Calculated properties

Q: What does r²SCAN give for intermetallic Sr₃Mg₄Pt₄ [Immm]?
A: The free-carrier plasma energy without interband screening is 3.60 eV, the unscreened plasma energy (minimum over polarisation directions) is 2.64 eV, the lowest-energy plasmon is 6.51 eV, the −ε_1/ε_2 at 633 nm is 0.39, the solar absorptance of an opaque sample is 42 % and the luminous transmittance T_lum for a 10 nm thin film is 36 %.

Q: What does r²SCAN+rVV10 give for ML TiS₃ in contact with Sn(101)?
A: The unrelaxed W_sep is 0.436 J m⁻², the vertical separation d_z at the interface is 3.03 Å, the work function Φ of the contact is 4.23 eV and the sheet-induced vacuum level shift is 0.731 eV.

Task: estimate the r²SCAN result for Ge substituting for P (site 3 of 4) in InAl6P4As3 [R3m] (1 in 12).
Answer: substitution energy E_sub 2.3 eV

Q: What does r²SCAN give for intermetallic HfAu₂Zn [Fm-3m]?
A: The elastic modulus c11 is 163 GPa, the elastic modulus c12 is 149 GPa and the elastic modulus c44 is 44.1 GPa.

Task: estimate the r²SCAN result for the manganese titanium silicide Mn₂TiSi [P4/mmm].
Answer: volume magnetization μ_0M 0.73 T and P(E_F) -46 %

Q: What does HSE give for D022 NbGa₃?
A: The softest optical mode frequency at q = 0 (negative if unstable) is 96.47 1/cm.

Task: estimate the HSE06+SOC result for the interface of Hg₀.₅Mg₀.₅Se₀.₁₂₅Te₀.₈₇₅ with In₀.₇₅Al₀.₂₅As₀.₁₂₅Sb₀.₈₇₅, coherently strained to (110)-oriented InSb (remark: this method failed a lab check: barrier for electrons).
Answer: conduction-band offset (In₀.₇₅Al₀.₂₅As₀.₁₂₅Sb₀.₈₇₅ minus Hg₀.₅Mg₀.₅Se₀.₁₂₅Te₀.₈₇₅) -0.338 eV

Q: What does r²SCAN with HSE06 band edges give for Sb-site Si in Mg₂InSbN₄ [Pmn2₁] (at the chemical potentials of the host's decomposition phases)?
A: The formation energy with the Fermi level at midgap is 1.81 eV.

Q: What does r²SCAN+rVV10 give for ordered Hg₀.₂Cd₀.₈S [R3m]?
A: The elastic modulus c11 is 89.5 GPa, the elastic modulus c12 is 52.5 GPa, the elastic modulus c13 is 46.9 GPa, the elastic modulus c33 is 94.1 GPa, the elastic modulus c44 is 13.2 GPa and the elastic modulus c14 is -7.3 GPa.

Task: estimate the r²SCAN result for Nb₂CTeS [P3m1].
Answer: Δ_SC 0.18 meV, relative spread of SC gap values 44 %, London penetration depth λ_L 130 nm, superconducting coherence length 250 nm, γ (with electron-phonon mass enhancement) 4.7 mJ/(K² mol of formula units) and spin-summed Fermi-level DOS 0.27 per eV per atom

Q: What does WC give for Ca2BiI [P4/mmm]?
A: The atomic volume is 33 Å³ per atom.

Q: What does r²SCAN+rVV10 with HSE06 band edges give for S-site O in lanthanum sulfide La₂S₃ [Pnma] (growth environment most conducive to this defect, lattice site 4c (0.01, 0.25, 0.39))?
A: The E_f(q = +2, E_F = E_VBM) is 1.89 eV, the E_f(q = +1, E_F = E_VBM) is 1.10 eV and the E_f(q = 0, E_F = E_VBM) is 1.36 eV.

Q: What does r²SCAN+rVV10 give for Rb4Ag2SbP [Amm2]?
A: The atomic volume is 34 Å³ per atom.

Task: estimate the r²SCAN result for the lithium beryllium nitride LiBeN [P2₁/c] (at 600 kelvin).
Answer: lattice thermal conductivity κ_L 8.3 W/m-K, monoisotopic lattice thermal conductivity 8.3 W/m-K, κ_lat (grain size 100 nm) 7.2 W/m-K, thermal diffusivity due to phonons 2.0 mm²/s, volumetric specific heat at constant volume 4.21 MJ/(m³ K) and heat-capacity-weighted anharmonic phonon linewidth as a percentage of frequency 2.5

Task: estimate the r²SCAN result for the scandium cobalt iridium boride ScCoIr₂B [P4/mmm].
Answer: optical reflectivity R at 450 nm 54 %, optical reflectivity R at 550 nm 50 %, optical reflectivity R at 633 nm 45 % and optical reflectivity R at 650 nm 45 %

Task: estimate the r²SCAN result for the yttrium iron silicide YFe₃Si₂ [P6₃/mmc].
Answer: enthalpy of formation -0.5 eV per atom

Q: What does r²SCAN give for 4H-AlN [P6₃mc] (at 300 kelvin)?
A: The frequency below which phonons contribute 50% of κ_L in 100 nm grains is 279 1/cm and the frequency below which phonons contribute 90% of κ_L in 100 nm grains is 469 1/cm.

Q: What does r²SCAN give for monoclinic Cu₂SiS₃ [Cc]?
A: The formation energy relative to the convex hull is 22 meV/atom, the cohesive energy (E_coh) is 4.09 eV per atom and the calculated density is 3.99 g cm⁻³.
In the lab, Cu2SiS3 (Cc) shows a density of 3.63 g/cm³ (low-temperature).

Task: estimate the r²SCAN result for the yttrium indium oxide YIn₃O₃ [P3m1] (treated as non-magnetic).
Answer: enthalpy of formation -2.0 eV per atom

Task: estimate the r²SCAN+U result for CaCu₃Fe₂Sb₂O₁₂ [Pn-3].
Answer: valence-band effective DOS at 300 K 1.7e+20 cm⁻³, splitting between the top valence band and the next same-spin band 0.00 eV and ΔE to VB top of opposite spin 0.31 eV

Q: What does r²SCAN give for AlBAsSb [Pmm2]?
A: The atomic volume is 21 Å³ per atom.

Task: estimate the r²SCAN result for intermetallic Sr₃Pd₃In [Cmcm].
Answer: minimum palladium–indium bond distance d_min 2.73 Å, shortest Pd–Pd distance 2.78 Å and minimum strontium–palladium bond distance d_min 3.17 Å

Q: What does r²SCAN give for the lead aluminum oxide PbAl₂O₄ [Ama2] (at 600 kelvin)?
A: The frequency below which phonons contribute 50% of κ_L is 187 1/cm and the frequency below which phonons contribute 90% of κ_L is 592 1/cm.

Task: estimate the HSE result for a (110) slab of intermetallic Ti₂TaIr [P4/mmm] (film thickness 4.4 Å) (remark: doubtful: it includes the strain energy of another functional's geometry).
Answer: specific surface energy 2.2 J m⁻²

Q: What does vdW-DF3-opt2 give for the zinc indium telluride ZnIn₂Te₄ [I-4]?
A: The atomic volume is 34 Å³ per atom.

Task: estimate the HSE result for a (100) slab of Tl₂CdGeS₄ [I-42m] (film thickness 7.7 Å).
Answer: specific surface energy 0.1 J m⁻²

Q: What does r²SCAN give for the rhenium technetium oxide ReTcO₆ [Fm-3m]?
A: The electronic DOS at the Fermi energy is 0.24 per eV per atom.

Q: What does r²SCAN+U give for Mn3CrO8 [P63mc]?
A: The volume magnetization μ_0M is 1.05 T.

Q: What does r²SCAN+rVV10 with HSE06 band edges give for Nd on Th's site in ThNI [P4/nmm] (in the growth that favours it most)?
A: The E_f(q = +3, E_F = E_VBM) is -1.05 eV, the E_f(q = +2, E_F = E_VBM) is -0.18 eV, the E_f(q = +1, E_F = E_VBM) is 1.34 eV and the E_f(q = -1, E_F = E_VBM) is 1.80 eV.

Q: What does r²SCAN+rVV10 give for La₆P₂OSe₃ [C2/m]?
A: The G-modulus is 45.1 GPa, the elastic modulus is 114 GPa, the Poisson's ratio is 0.26, the calculated density is 6.11 g cm⁻³, the modulus of hydrostatic compression is 79.5 GPa and the universal anisotropy index (5G_V/G_R + K_V/K_R − 6) is 1.2.

Task: estimate the r²SCAN result for intermetallic SrAu₄Ga₄ [P4₂/nmc].
Answer: free-carrier plasma energy without interband screening 4.99 eV, unscreened plasma energy (minimum over polarisation directions) 4.12 eV, lowest-energy plasmon 12.13 eV, −ε_1/ε_2 at 633 nm 0.60, solar absorptance of an opaque sample 28 % and luminous transmittance T_lum for a 10 nm thin film 22 %

Task: estimate the WC result for intermetallic WPd₃ [I4/mmm] (+2% [110] uniaxial strain, lateral dimensions fixed).
Answer: near-Fermi-level density of states (DOS, window half-width ≈ 0.2 eV) 0.694 states/eV per atom and mean Fermi speed 3.745 10⁵ m/s